First-principles data

LuTaO₄ in I4₁/a, #88 by r2SCAN => crystal density 9.80 g/cc, decomposition energy (negative if stable) 14 meV atom⁻¹, cohesive energy (E_coh) 7.45 eV atom⁻¹; vs experiment: LuTaO4 (phase not stated): density = 9.75 g/cm³
RhIrB₂ in P-6m2, #187 by PBEsol => room-temperature resistivity 7.0 μΩ·cm
SrY3Te4 in Pm-3m by r2SCAN => formation energy from the elements -1.59 eV atom⁻¹
Pr₂ScRhO₆ in Pmc2₁, #26 by r2SCAN => εs 20.7
La2TeF4 in R-3m by r2SCAN (remark: without LO-TO splitting) => maximum zone-center phonon frequency (no LO-TO splitting) 341 cm-1
BaHgGeTe₄ in I-4, #82 by r²SCAN+rVV10 => formation energy from the elements -0.68 eV atom⁻¹
KLuSe₂ in Fd-3m, #227 by r2SCAN => crystal density 5.62 g/cc, decomposition energy (negative if stable) 46 meV atom⁻¹, cohesive energy (E_coh) 4.50 eV atom⁻¹
WTi₂VO₈ in Pmmm, #47 by SevenNet-0 (machine-learned potential) (remark: doubtful: it relaxed to a cell whose proportions differ from the given one's by over 8%) => lowest q = 0 optical phonon frequency ν_opt (minus sign if imaginary) -207.9 cm-1
TiSiC₂ in P6₃mc, #186, P3m1-type order, 50% pairs of dissimilar atoms by PBE => total energy with respect to the P3m1 configuration with 25% unlike-atom pairs 42.67 meV atom⁻¹
GeAsSe in Amm2, #38 by HSE06 => calculated direct gap Eg^dir 1.06 eV
Cs₃BiCl₆ in Fm-3m, #225 by r²SCAN+rVV10 => calculated direct gap Eg^dir 4.37 eV
matlockite (PbClF) in P4/nmm, #129 by a fit to the RPA's screening (on r²SCAN's bands) => range-separation parameter of the model dielectric function 1.30 Å⁻¹